{"formula": "Au3Li", "sg": "No. 139", "xc": "PBEsol", "net moment [μB/atom]": 0.0}
{"formula": "ZnCsSb", "sg": "No. 129", "xc": "r²SCAN", "net moment [μB/atom]": 0.0}
{"formula": "NbOBr3", "sg": "No. 44", "xc": "r²SCAN+D4", "net moment [μB/atom]": 0.0}
{"formula": "Ni2V2O7", "sg": "P-31m", "xc": "r²SCAN+rVV10", "net moment [μB/atom]": 0.0}
{"formula": "alpha-LiGaO2", "sg": "R-3m", "xc": "r²SCAN+rVV10", "net moment [μB/atom]": 0.0}
{"formula": "LiCrH2", "sg": "P4/nmm", "xc": "r²SCAN", "net moment [μB/atom]": 0.0}
{"formula": "Ir2YB2C", "sg": "No. 139", "xc": "r²SCAN", "net moment [μB/atom]": 0.0}
{"formula": "HeTi8C4", "sg": "No. 166", "xc": "r²SCAN", "net moment [μB/atom]": 0.0}